{"formula": "sulfur tetrabromide", "sg": "#43", "xc": "r²SCAN+rVV10", "unit cell volume [Å³]": 1130, "number of atoms in the cell": 40, "volume per atom [Å³]": 28.26}
{"formula": "LiCu3TiTe4", "sg": "#215", "xc": "r2SCAN", "unit cell volume (9 atoms) [Å³]": 225.8}
{"formula": "Ca3ScNSb2", "sg": "Immm", "xc": "r2SCAN", "conventional cell volume (14 atoms) [Å³]": 341.3, "volume per atom [Å³]": 24.38}
{"formula": "Hf3S2Se2Te2", "sg": "#156", "xc": "optB88-vdW", "unit cell volume [Å³]": 235.3, "number of formula units Z": 1}
{"formula": "rhodium monophosphide", "sg": "#62", "xc": "PET-OMAD-S (machine-learned potential)", "volume of the conventional unit cell [Å³]": 108.6, "number of formula units Z": 4}
{"formula": "CsZn4BiAs2", "sg": "#123", "xc": "r²SCAN+rVV10", "unit cell volume [Å³]": 197.8, "number of formula units Z": 1, "volume per atom [Å³]": 24.73}
{"formula": "SiSn", "sg": "#186", "xc": "PET-OMat-S (machine-learned potential)", "conventional cell volume [Å³]": 112.0, "number of formula units Z": 2, "volume per atom [Å³]": 28.00}
{"formula": "SrMgS2", "sg": "P4/mmm", "xc": "PBEsol+SOC", "unit cell volume (4 atoms) [Å³]": 90.79, "volume per atom [Å³]": 22.70}
{"formula": "YScAlN3", "sg": "#107", "xc": "LDA", "conventional cell volume (12 atoms) [Å³]": 136.4}
{"formula": "Sc16Ge11Bi", "sg": "#81", "xc": "r2SCAN", "unit-cell volume (Z = 1) [Å³]": 574.3, "volume per atom [Å³]": 20.51}
{"formula": "Y2MgCu9", "sg": "#166", "xc": "r2SCAN", "cell volume (hexagonal axes, 36 atoms) [Å³]": 542.5}
{"formula": "Hf2MoPd", "sg": "P4/mmm", "xc": "r2SCAN", "cell volume V [Å³]": 72.26, "number of formula units Z": 1}
{"formula": "Mo3S2Se4", "sg": "#164", "xc": "optB86b-vdW", "unit cell volume [Å³]": 174.6, "number of formula units Z": 1}
{"formula": "AgAlS2", "sg": "P3m1", "xc": "HSE06", "unit cell volume (4 atoms) [Å³]": 73.56}
{"formula": "Sn3GeTe4", "sg": "#160", "xc": "r²SCAN+rVV10", "conventional cell volume (hexagonal axes) [Å³]": 735.4, "number of formula units Z": 3, "volume per atom [Å³]": 30.64}
{"formula": "Ni3GeS5", "sg": "#2", "xc": "r²SCAN+rVV10", "unit cell volume [Å³]": 1165, "number of atoms in the cell": 72, "volume per atom [Å³]": 16.18}
{"formula": "TiCo8", "sg": "#139", "xc": "r2SCAN", "unit cell volume [Å³]": 202.5, "number of formula units Z": 2, "volume per atom [Å³]": 11.25}
{"formula": "PdSi4", "sg": "#68", "xc": "PBEsol", "unit cell volume (Z = 4) [Å³]": 300.6}
{"formula": "CuAgHgSnTe4", "sg": "#82", "xc": "PBEsol", "unit cell volume [Å³]": 500.0, "number of atoms in the cell": 16, "volume per atom [Å³]": 31.25}
{"formula": "CaCdZnS3", "sg": "#8", "xc": "r²SCAN+D3(BJ)-ATM", "volume of the unit cell (12 atoms) [Å³]": 295.6, "volume per atom [Å³]": 24.64}
{"formula": "Bi2TeSe2", "sg": "#8", "xc": "rVV10", "unit cell volume (Z = 4) [Å³]": 649.2}
{"formula": "Pb7S6Se", "sg": "#12", "xc": "PBEsol", "unit cell volume [Å³]": 730.3, "number of formula units Z": 2}
{"formula": "Cs3RbBr2I2", "sg": "#166", "xc": "PET-MAD-S 1.6 (machine-learned potential)", "unit cell volume (hexagonal axes) [Å³]": 1233, "number of formula units Z": 3}
{"formula": "CrInF5", "sg": "#71", "xc": "PBEsol", "remark": "doubtful", "unit cell volume [Å³]": 210.8, "number of formula units Z": 2}